Calculations on K₂MnO₃ (C2/c, no. 15) with r²SCAN+U yield a unit-cell volume (24 atoms) of 351.8 Å³.
Calculations on ScPd₂Pb (Fm-3m, no. 225) with r2SCAN meta-GGA yield a unit-cell volume of 292.5 Å³ and a number of formula units Z of 4.
Calculations on Ru₅Mo₃ (P4/mmm, no. 123) with r2SCAN meta-GGA yield a unit-cell volume of 118.0 Å³, a number of atoms in the cell of 8 and a volume per atom of 14.74 Å³.
Calculations on Fr₂VTeSe₂ (C2/m, no. 12) with r²SCAN+rVV10 yield a unit-cell volume (Z = 4) of 969.8 Å³.
With r²SCAN+rVV10, we obtain for Tl2Cd3(CN2)4 (C2/m) a unit-cell volume (34 atoms) of 519.5 Å³ and a volume per atom of 15.28 Å³.
With SevenNet-l3i5 (machine-learned potential), we obtain for Ta₆FeNi (Pm-3, no. 200) a unit-cell volume of 134.3 Å³ and a number of atoms in the cell of 8.
Calculations on Fr₂ZnCdAs₂ (P-6m2, no. 187) with HSEsol+SOC yield a unit-cell volume of 197.0 Å³ and a number of formula units Z of 1.
With r2SCAN meta-GGA, we obtain for Ti3P (Cmcm) a unit-cell volume (Z = 4) of 247.4 Å³ and a volume per atom of 15.46 Å³.
With DFT (PBEsol), we obtain for Co4IrAl5 (C2/m) a unit-cell volume (Z = 2) of 235.1 Å³ and a volume per atom of 11.76 Å³.
With DFT-LDA, we obtain for WMnRuAl (F-43m, no. 216) a unit-cell volume of 206.7 Å³ and a number of formula units Z of 4.
Calculations on Ta₂Mo₂GeSi (P4mm, no. 99) with SevenNet-0 (machine-learned potential) yield a unit-cell volume of 96.60 Å³, a number of atoms in the cell of 6 and a volume per atom of 16.10 Å³.
With PET-MAD-S 1.6 (machine-learned potential), we obtain for NaPbIrH₆ (P3m1, no. 156) a unit-cell volume of 113.8 Å³, a number of formula units Z of 1 and a volume per atom of 12.64 Å³.
Calculations on Ba₂NaIn (Immm, no. 71) with DFT (PBEsol) yield a unit-cell volume (8 atoms) of 315.1 Å³ and a volume per atom of 39.39 Å³.
Calculations on alpha-NaSbS₂ with r²SCAN+rVV10 yield a unit-cell volume of 378.4 Å³ and a number of atoms in the cell of 16.
With DFT-LDA, we obtain for Pb₂MgSSe₂ (Imm2, no. 44) a unit-cell volume of 289.1 Å³, a number of atoms in the cell of 12 and a volume per atom of 24.09 Å³.
Calculations on AgMgAsS₃ (P2₁3, no. 198) with r2SCAN meta-GGA yield a unit-cell volume of 533.8 Å³ and a number of atoms in the cell of 24.